DFT results

K4BaGe3O9 (#5) | HSE06 | calculated direct band gap: 5.15 eV | calculated energy gap including spin-orbit interaction: 5.13 eV
RhSnF7 (C2221) | HSE06 | calculated direct band gap: 3.49 eV
RbCo2SnCl8 (#148) | HSE06 | calculated direct band gap: 2.29 eV | calculated energy gap including spin-orbit interaction: 0.81 eV
CdMnAl4Se8 (P-4) | HSE06 | calculated direct band gap: 3.25 eV
PbYCuTe3 (#63) | HSE06 | calculated direct band gap: 1.56 eV | calculated energy gap including spin-orbit interaction: 0.69 eV | calculated smallest direct gap including spin–orbit coupling (SOC): 1.24 eV
K2MoBr4Cl2 (#12) | r2SCAN+U+rVV10 | calculated direct band gap: 1.15 eV
BaPb3Te4 (Cmmm) | HSE06 | calculated direct band gap: 1.49 eV
In2UCl6 (#14) | HSE06 | calculated direct band gap: 3.00 eV
MgHgSi2P4 (I-4) | HSE06 | calculated direct band gap: 2.22 eV
Na3Si3N5 (#2) | HSE06 | calculated direct band gap: 4.62 eV | calculated energy gap including spin-orbit interaction: 4.30 eV
orthorhombic Sc2W3O12 | HSE06 | calculated direct band gap: 5.87 eV
KAs (#19) | HSE06 | calculated direct band gap: 1.32 eV | ρ_calc: 2.97 g/cm³ | formation energy with respect to competing phases: -38 meV per atom
ZnPu2F8 (#12) | r2SCAN | calculated direct band gap: 1.08 eV | calculated energy gap including spin-orbit interaction: 0.89 eV
B2H2F8 (#12) | r2SCAN+rVV10 | calculated direct band gap: 8.99 eV
Ba3NbBi3O (#62) | r2SCANh | calculated direct band gap: 1.31 eV | ρ_calc: 6.22 g/cm³ | formation energy with respect to competing phases: 54 meV per atom
Ba2Cd(HPO4)2(H2PO4)2 (#14) | r2SCAN | calculated direct band gap: 5.42 eV